Calculated properties

Calculations on the strontium calcium phosphide Sr3CaP3 (P213) with r2SCAN+rVV10 yield a unit-cell volume of 752.6 Å³ and a number of atoms in the cell of 28.

Calculations on Sc2Ag2Ti2Se5S3 (Cm) with r²SCAN yield a unit-cell volume (28 atoms) of 628.2 Å³.

With GGA-PBEsol, we obtain for the Ti-W compound TiW2 (P63/mmc) a unit-cell volume of 202.7 Å³ and a number of atoms in the cell of 12.

With PET-OMAD-S (machine-learned potential), we obtain for the Ta-W-Mo compound Ta5W4Mo (P4/mmm) a unit-cell volume of 164.8 Å³ and a number of formula units Z of 1.

With r²SCAN, we obtain for Ga2AlNAs2 (P3m1) a unit-cell volume of 113.1 Å³ and a number of formula units Z of 1.

With GGA-PBE, we obtain for the tin silicide SnSi3 (P-4m2) a unit-cell volume of 95.57 Å³ and a number of formula units Z of 1.

Calculations on the Pd-Au-Bi compound Pd2AuBi4 (R-3m) with r2SCAN+rVV10 yield a unit-cell volume (hexagonal axes, 21 atoms) of 517.6 Å³ and a volume per atom of 24.65 Å³.

Calculations on Pb2(BO3)(IO3) (P3) with r2SCAN+rVV10 yield a unit-cell volume (Z = 1) of 178.1 Å³ and a volume per atom of 17.81 Å³.

Calculations on Cu3SbS4 (P-43m) with LDA yield a unit-cell volume (Z = 1) of 147.6 Å³.

With r2SCAN+rVV10, we obtain for In2Se2S (Cc) a unit-cell volume of 562.8 Å³, a number of atoms in the cell of 20 and a volume per atom of 28.14 Å³.

With HSEsol, we obtain for Ag7NiAl7HfTe16 (P2) a unit-cell volume (32 atoms) of 940.5 Å³ and a volume per atom of 29.39 Å³.

With HSE, we obtain for the yttrium phosphide Y2P (P4/nmm) a unit-cell volume (6 atoms) of 139.7 Å³.